Simulation summary

Crystal	Symmetry	Theory	Result
cubic CsHg	Pm-3m	MACE-MPA-0 (machine-learned potential)	volume of the unit cell 101.3 Å³; number of atoms in the cell 2
β-tridymite SiO2	P63/mmc	PET-OMat-S (machine-learned potential)	unit cell volume 207.4 Å³; number of formula units Z 4
monoclinic C14H15NO2	P21	r²SCAN+rVV10	volume of the conventional unit cell 519.7 Å³; number of atoms in the cell 64; volume per atom 8.120 Å³
HAlSeO5	C2/c	HSE06	cell volume 339.6 Å³; number of atoms in the cell 32
tetragonal TaNbRhIr	I-4m2	r2SCAN	unit cell volume (Z = 2) 125.8 Å³
TiNiCu4Al2	Pmmm	HSE06	cell volume 103.5 Å³; number of formula units Z 1; volume per atom 12.94 Å³
Li5Cl4Br	I4/mmm	PBE+D3(BJ)	volume of the unit cell 335.8 Å³; number of formula units Z 2
Li2SnPbBr6	Pm	SevenNet-0 (machine-learned potential)	unit cell volume 354.8 Å³; number of atoms in the cell 10